Simulation summary

A random alloy of CuAl0.75Ga0.25Te2 (I-42d) was studied in HSE06, where its band gap to the lowest conduction band at (0.5, 0.5, 0) on the Brillouin zone boundary equals 2.03 eV and its separation between the VBM and the conduction-band edge close to wave vector (0.06, 0, 1) equals 2.04 eV.
Within r2SCAN, NaScS2 (#166) is found to have an E_form of -2.02 eV/atom.
La4Ni2Ru (#122) was studied in r2SCAN, where its imaginary part of the dielectric constant due to interband transitions at 0.5 eV equals 82, its imaginary part of the dielectric constant due to interband transitions at 0.75 eV equals 63, its imaginary part of the dielectric constant due to interband transitions at 1 eV equals 39, its imaginary part of the dielectric constant due to interband transitions at 1.25 eV equals 30, its imaginary part of the dielectric constant due to interband transitions at 1.5 eV equals 36 and its imaginary part of the dielectric constant due to interband transitions at 2 eV equals 30.
La3Ag2Au4 (#12) was studied in r2SCAN, where its 5d-projected electron count per La site in the occupied bands equals 2.2, its occupied La 5d band center relative to the Fermi level equals -2.52 eV, its 4f-projected electron count per La site in the occupied bands equals 0.2, its occupied La 4f band center relative to the Fermi level equals -2.15 eV, its 4d-projected electron count per Ag site in the occupied bands equals 9.8 and its occupied Ag 4d band center relative to the Fermi level equals -5.03 eV.
Within r2SCAN, arsenic incorporated on the sulfur sublattice (site 3 of 4) in Pb5Sn3S4Se4 (#25) (25% As doping) is found to have a calculated E_gap (HOMO-LUMO) of 0.000 eV.
Sc2MoC3 (#55) was studied in r2SCAN, where its electronic density of states at the Fermi level N(EF) equals 0.35 per eV per atom.
Within HSE06, pyrochlore Lu2V2O7 is found to have an ε_inf of 5.55, a real part of the refractive index of 2.36, an optical birefringence of 0.000, a below-gap reflectance of 0.163 and an electronic polarizability of 17.5 Å³ per formula unit.
rhombohedral Al4C3(0001) surface (#166) (outermost layer Al, subsurface C, from the bulk band edges) was studied in HSE06, where its E_vac − E_CBM equals 2.32 eV.
Within r2SCAN with HSE06 band edges, Ag on Sr's site in SrAgAsO4 (Cmcm) (remark: further charges may be stable) is found to have a trap level Et − Ev (-1/0) of 1.38 eV and a trap depth Ec − Et (-1/0) of 1.74 eV.
Mn2Rh5GeB2 (P4/mbm) was studied in r2SCAN, where its largest local spin moment inside an integration sphere equals 4.13 Bohr magnetons and its energy of the lowest competing magnetic order relative to the lowest altermagnetic order equals -60 meV per magnetic atom.
Within r2SCAN+rVV10, MgBeTe2 (I-42d) is found to have a density of 4.37 g/cm³, a formation energy ΔEcp relative to the most competing phases of 38 meV per atom and a cohesive energy (E_coh) of 3.38 eV/atom.
Co2Al3Ni3 (#6) was studied in r2SCAN+rVV10, where its density of states within about 0.2 eV of the Fermi energy equals 0.515 states/eV per atom, its spin polarization P close to the Fermi level equals -26.41 % and its largest atomic spin magnetic moment equals 1.320 Bohr magnetons.
Mn8PoO16 (#2) was studied in r2SCAN+U, where its Drude plasma energy ħΩ_p equals 0.78 eV, its rms band velocity at the Fermi level equals 1.35 ×10⁵ m/s, its ρ0λ product equals 119 ×10⁻¹⁶ Ω m², its min. plasma freq. equals 0.61 eV, its Drude plasma energy (maximum over directions) equals 0.93 eV and its ρλ product along the best axis equals 91.2 ×10⁻¹⁶ Ω m².
Within r2SCAN, ordered Zr0.5Ti0.5PtSi (#115) (remark: without LO-TO splitting) is found to have a highest optical phonon frequency at Γ of 354 cm-1.
NiSO4 (#63) was studied in HSE06, where its largest magnitude of the magnetisation integrated over one Ni-centred atomic sphere equals 1.74 Bohr magnetons. As measured, it has an ordered moment of 2.1 μB (orthorhombic, for Ni, 4.2 K).
Yb3Si5/6H-SiC(0001) was studied in r2SCAN with HSE06 band edges (remark: this method failed its lab check), where its electron Schottky barrier equals 0.91 eV and its hole Schottky barrier equals 1.99 eV.
Within r2SCAN, Dy2CoGa8 (#123) is found to have a Dy-5d N(EF) per eV per Dy atom of 0.35, a Co-3d N(EF) per eV per Co atom of 0.65, a Ga-4s N(EF) per eV per Ga atom of 0.066 and a Ga-4p N(EF) per eV per Ga atom of 0.19.
SrLa2Ta2N6 (#139) was studied in r2SCAN, where its effective mass of electrons in the (001) plane equals 0.18 m_e and its electron effective mass along [001] equals 45 m_e.
Li vacancy in Li5AlO4 (Pbca) (site 8c at 0.14 0.1 0.39) was studied in r2SCAN with HSE06 band edges (remark: further charges may be stable), where its trap level Et − Ev (-1/0) equals 1.96 eV and its trap depth Ec − Et (-1/0) equals 4.67 eV.
Within r2SCAN, TaFeRh2 (#123) is found to have a C11 of 329 GPa, a C12 of 181 GPa, a C13 of 198 GPa, a C33 of 385 GPa, a C44 of 135 GPa and a C66 of 142 GPa.
Within PBEsol, MAX-phase Nb2GaC is found to have an E_form of -0.62 eV/atom.
Negative charge carriers (e⁻) in TlBa2SbO6 (#225) was studied in HSE06 + spin-orbit coupling, where its largest ratio of power factor to scattering time at room temperature equals 1.6 ×10¹⁰ W/(m K² s), its largest ratio of power factor to scattering time at 600 K equals 4.4 ×10¹⁰ W/(m K² s) and its largest ratio of power factor to scattering time at 900 K equals 7.9 ×10¹⁰ W/(m K² s).
Within GLLB-SC, CuPt-ordered Ga2PAs (R3m) (at 2 GPa) is found to have a hole effective mass (harmonic mean over directions) of 0.187 m_e.
Within r2SCAN, a neutral silicon vacancy in ZrSi2 (#62) (4c site (0.17, 0.25, 0.82), under Si-rich conditions) is found to have a defect formation energy without geometry optimisation of 1.70 eV and a total moment difference (final − initial) of 0.0 Bohr magnetons.
MnNiSi2(10-1) surface (#4) was studied in r2SCAN, where its surface formation energy equals 1.65 J/m².
Within r2SCAN, an indium vacancy adjacent to molybdenum incorporated on the indium sublattice in c-In2O3 (remark: the host may rearrange around Mo_In–v_In(+3)) is found to have a trap level Et − Ev (0/+3) of 0.42 eV.
amorphous Ta51Ni49 was studied in r2SCAN (remark: a learned potential made the glass), where its specific heat capacity in the harmonic approximation at 500 K equals 0.202 J/g·K and its specific heat capacity in the harmonic approximation at 600 K equals 0.203 J/g·K.
Within r2SCAN+rVV10, SrZn2Bi2 (#69) is found to have a calculated energy band gap of 0.00 eV.
Within r2SCAN with HSE06 band edges, C on N's site in ZnGa2GeN4 (I-42m) (in equilibrium with the phases into which the crystal would decompose) is found to have a formation energy with the Fermi level at midgap of 2.57 eV.
Within r2SCAN+U, Na5Cr(PO4)2F2 (#147) is found to have a 3d-projected electron count per Cr site in the occupied bands of 4.0, a mean energy of the filled chromium 3d states measured from the valence band edge of -2.33 eV, a 3p-projected electron count per P site in the occupied bands of 1.1, a mean energy of the filled phosphorus 3p states measured from the valence band edge of -5.24 eV, a 2p-projected electron count per O site in the occupied bands of 5.1 and a mean energy of the filled oxygen 2p states measured from the valence band edge of -3.01 eV.
RbNa2TaSe4 (#121) was studied in r2SCAN+rVV10, where its average volume per atom equals 30.9 Å³/atom.
Within r2SCAN, Y2Pt3InAl4 (P-4m2) is found to have an optical dielectric constant (real part, 633 nm) of -8.6 and an imaginary dielectric function ε2(633 nm) of 13.